AuNiV₃ in I4mm, No. 107
functional: DFT-r2SCAN
remark: The state that began with all its spins parallel has lost its moments, and lies 14 meV per spin above this order in r2SCAN, which is far less than parallel spins do in the model. So its spins don't follow the model, and none of these values can be relied on
magnon bandwidth W: 358 meV

CuNiPdSe4 in Imma
functional: DFT-r2SCAN
magnon bandwidth W: 306 meV